Computed values

Formula & Space group & Method & Result \\
\hline
C14H28N2O6 & P-1 & r2SCAN+rVV10 shifted to the HSE06 gap & refractive index extrapolated to infinite wavelength 1.58; optical dielectric constant 2.48; n at 589 nm 1.59; static electronic birefringence 0.069; Δn(589 nm) 0.073; Abbe's number 70 \\
Ra$_2$AsCl & R-3m & r2SCAN+rVV10 shifted to the HSE06 gap & refractive index extrapolated to infinite wavelength 2.37; optical dielectric constant 5.62; n at 589 nm 2.80; static electronic birefringence 0.015; Δn(589 nm) 0.152; direct-transition absorption onset at α = 1 × 10⁴ cm⁻¹ 1.81 eV \\
Ga$_2$MoO$_{10}$Se$_2$ & Pnma & r2SCAN shifted to the HSE06 gap & refractive index extrapolated to infinite wavelength 1.94; optical dielectric constant 3.76; n at 589 nm 1.98; static electronic birefringence 0.157; Δn(589 nm) 0.170; Abbe's number 32 \\
PbTlLiCl$_4$ & P2$_1$/m & r2SCAN+rVV10 shifted to the HSE06 gap & refractive index extrapolated to infinite wavelength 2.01; optical dielectric constant 4.04; n at 589 nm 2.08; static electronic birefringence 0.097; Δn(589 nm) 0.106; Abbe's number 22 \\
CdAg$_2$O$_4$ & I4$_1$/a & r2SCAN shifted to the HSE06 gap & refractive index extrapolated to infinite wavelength 2.78; optical dielectric constant 7.73; n at 589 nm 3.21; static electronic birefringence 0.368; Δn(589 nm) 0.399; direct-transition absorption onset at α = 1 × 10⁴ cm⁻¹ 2.19 eV \\
bismuth octaborate & P2$_1$ & r2SCAN shifted to the HSE06 gap + spin-orbit coupling & refractive index extrapolated to infinite wavelength 1.73; optical dielectric constant 2.99; n at 589 nm 1.76; static electronic birefringence 0.084; Δn(589 nm) 0.091; Abbe's number 38 \\
FeNi$_2$BiO$_6$ & R3 & r2SCAN+U shifted to the HSE06 gap & refractive index extrapolated to infinite wavelength 2.40; optical dielectric constant 5.75; n at 589 nm 2.66; static electronic birefringence 0.074; Δn(589 nm) 0.085; direct-transition absorption onset at α = 1 × 10⁴ cm⁻¹ 2.23 eV \\
ErPrNa$_2$Te$_4$ & P2/m & r2SCAN+rVV10 shifted to the HSE06 gap & refractive index extrapolated to infinite wavelength 2.64; optical dielectric constant 6.98; n at 589 nm 3.02; static electronic birefringence 0.184; Δn(589 nm) 0.346; direct-transition absorption onset at α = 1 × 10⁴ cm⁻¹ 2.55 eV \\
W2MoSe6 & P3m1 & r2SCAN+rVV10 shifted to the HSE06 gap & refractive index extrapolated to infinite wavelength 3.44; optical dielectric constant 11.8; n at 589 nm 4.23; static electronic birefringence 0.720; Δn(589 nm) 1.480; direct-transition absorption onset at α = 1 × 10⁴ cm⁻¹ 1.90 eV \\
C$_{32}$H$_{34}$N$_4$O$_6$ & P-1 & r2SCAN+rVV10 shifted to the HSE06 gap & refractive index extrapolated to infinite wavelength 1.81; optical dielectric constant 3.27; n at 589 nm 1.88; static electronic birefringence 0.475; Δn(589 nm) 0.589; direct-transition absorption onset at α = 1 × 10⁴ cm⁻¹ 3.50 eV \\
KPt3AlO8 & Cm & r2SCAN shifted to the HSE06 gap & refractive index extrapolated to infinite wavelength 2.37; optical dielectric constant 5.64; n at 589 nm 2.49; static electronic birefringence 0.186; Δn(589 nm) 0.208; Abbe's number 14 \\
OsBaKO$_4$ & I4mm & r2SCAN shifted to the HSE06 gap & refractive index extrapolated to infinite wavelength 2.43; optical dielectric constant 5.90; n at 589 nm 2.81; static electronic birefringence 0.323; Δn(589 nm) 0.720; direct-transition absorption onset at α = 1 × 10⁴ cm⁻¹ 2.53 eV \\
C$_6$H$_{11}$O$_5$N & P1 & r2SCAN+rVV10 shifted to the HSE06 gap & refractive index extrapolated to infinite wavelength 1.59; optical dielectric constant 2.53; n at 589 nm 1.60; static electronic birefringence 0.082; Δn(589 nm) 0.086; Abbe's number 71 \\
C14H17IO3 & P-1 & r2SCAN+rVV10 shifted to the HSE06 gap & refractive index extrapolated to infinite wavelength 1.72; optical dielectric constant 2.97; n at 589 nm 1.76; static electronic birefringence 0.083; Δn(589 nm) 0.087; Abbe's number 30 \\
PdYKCl$_6$ & P312 & r2SCAN+rVV10 shifted to the HSE06 gap & refractive index extrapolated to infinite wavelength 1.77; optical dielectric constant 3.12; n at 589 nm 1.82; static electronic birefringence 0.027; Δn(589 nm) 0.031; Abbe's number 18 \\
TlBiCl4 & C2/c & r2SCAN+rVV10 shifted to the HSE06 gap & refractive index extrapolated to infinite wavelength 2.02; optical dielectric constant 4.06; n at 589 nm 2.09; static electronic birefringence 0.110; Δn(589 nm) 0.125; Abbe's number 18 \\